{"formula": "Ti2PtZn2", "sg": "I4/mmm", "xc": "r2SCAN", "nearest neighbours (Zn–Zn) [Å]": 2.65, "nearest neighbours (Ti–Pt) [Å]": 2.77}
{"formula": "Zn2Ca2LiP3", "sg": "P63/mmc", "xc": "r2SCAN", "mean electron effective mass [m_e]": 0.24}
{"formula": "ZnPtRhNi", "sg": "I-4m2", "xc": "r2SCAN", "calculated band gap with spin-orbit coupling [eV]": 0.00}
{"formula": "Os2PuGe2", "sg": "I4/mmm", "xc": "PBEsol", "net magnetic moment [μB/atom]": 1.02}
{"formula": "FeV2Ge", "sg": "Ama2", "xc": "r2SCAN", "remark": "metallic, and in good metals electrons carry most of the heat", "bulk over shear modulus": 1.69, "longitudinal sound speed [km/s]": 6.39, "transverse sound speed [km/s]": 3.67, "mean sound speed [km/s]": 4.08, "Debye temperature [K]": 520, "minimum lattice thermal conductivity [W/(m K)]": 1.4}
{"formula": "PdTlI2Br6", "sg": "P1", "xc": "r2SCAN+rVV10", "electron density of states mass [m_e]": 3.8, "effective density of conduction states at 300 K [per cm³]": 1.9e+20, "distance to the next conduction band of its spin [eV]": 0.11, "hole mass [m_e]": 1.3, "hole density of states mass [m_e]": 1.7, "effective density of valence states at 300 K [per cm³]": 5.6e+19}
{"formula": "Cmcm SnSe(010) on P4/nmm PrOCl(001)", "xc": "r2SCAN+rVV10", "work of separation [J/m²]": 0.355, "shortest distance across [Å]": 3.45, "interface dipole [eV]": -0.471}
{"formula": "TiAl2MgO6", "sg": "R3", "case": "titanium-on-aluminum antisite defect, Wyckoff site 3a, x = 0, y = 0, z = 0.21", "xc": "DD-RSH-CAM", "transition level above valence band (+1/0) [eV]": 4.73, "transition level above valence band (0/-1) [eV]": 5.50, "transition level below conduction band (0/-1) [eV]": 1.56}
{"formula": "Hg-1223", "sg": "P4/mmm", "xc": "r2SCAN+U", "mean Bader charge (Ba) [e]": 1.55, "mean Bader charge (Ca) [e]": 1.58, "mean Bader charge (Cu) [e]": 1.04, "mean Bader charge (Hg) [e]": 0.68, "mean Bader charge (O) [e]": -1.26}
{"formula": "HfFeIrAl", "sg": "F-43m", "xc": "r2SCAN", "elastic constant (C11) [GPa]": 378, "elastic constant (C12) [GPa]": 135, "elastic constant (C44) [GPa]": 133}
{"formula": "Sc6Y2O", "sg": "Fm-3m", "xc": "HSE06", "remark": "doubtful: it includes the strain energy of another functional's geometry", "formation energy [eV/atom]": -0.52}
{"formula": "HgCsF4", "sg": "C2/c", "xc": "r2SCAN", "calculated least direct gap [eV]": 1.05, "calculated band gap with spin-orbit coupling [eV]": 0.99}
{"formula": "Sn2Ga3RhScY2", "sg": "Amm2", "xc": "r2SCAN", "interband ε2 (3 eV)": 18, "interband ε2 (5 eV)": 8.6}
{"formula": "CdAl2O4", "sg": "R-3", "xc": "HSE06", "calculated least direct gap [eV]": 4.54}
{"formula": "Ba4SbAsCl2", "sg": "P2/m", "xc": "HSE06", "calculated band gap [eV]": 1.38}
{"formula": "Fe9Ta2Y", "sg": "R-3m", "xc": "r2SCAN", "formation energy [eV/atom]": -0.04}